With r2SCAN meta-GGA, we obtain for Sc3Pd3Al2 (space group P6_3/mcm) an interband ε2 (0.5 eV) of 74, an interband ε2 (0.75 eV) of 54, an interband ε2 (1 eV) of 38, an interband ε2 (1.25 eV) of 27, an interband ε2 (1.5 eV) of 24 and an interband ε2 (2 eV) of 16.
Calculations on Ca3Ni3Si2 (space group Pnma) with r2SCAN meta-GGA yield an interband ε2 (0.5 eV) of 60, an interband ε2 (0.75 eV) of 54, an interband ε2 (1 eV) of 29, an interband ε2 (1.25 eV) of 23, an interband ε2 (1.5 eV) of 19 and an interband ε2 (2 eV) of 11.